| formula | space group | theory | polycrystalline longitudinal elastic wave velocity vl [km/s] | transverse acoustic velocity vT in polycrystalline form [km/s] | Debye temperature from elastic constants [K] | expt. |
|---|---|---|---|---|---|---|
| K₂SCl₆ | Fm-3m, no. 225 | PET-MAD-S 1.6 (machine-learned potential) | 3.690 | 2.155 | 241.6 | - |
| monteponite (cadmium monoxide) | - | r²SCAN | 5.204 | 2.538 | 359.4 | Debye temperature 255 K (NaCl structure, diffraction, neutral-atom scattering factors, X-ray Debye-Waller factors) |
| cubic titanium disulphide | - | r²SCAN | 5.630 | 3.295 | 403.0 | TiS2 (P-3m1): Debye temperature 234 K (calorimetric, from T^3 term, counting one atom per mole, low-temperature heat capacity) |
| ZrAgAu4 | F-43m | EAM (force field) | 3.464 | 1.424 | 180.7 | - |